Crystal  Space group  Functional  Formation energy per atom [eV/atom]
Ga6Cd2Ce2Sb9  No. 164  GGA-PBE  -0.32
C2H6SBr4  No. 11  r²SCAN+D4  -0.17
Rh2MgSi2  No. 139  r²SCAN  -0.75
Ti2CSb2  No. 164  r²SCAN+rVV10  -0.64
In2CuCo  No. 225  GGA-PBEsol  0.12
Au3Ra2Ge5  No. 72  r²SCAN  -0.42
Ba2PtThO6  Fm-3m  HSE  -2.54
PbZr2P  No. 166  r²SCAN+rVV10  -0.93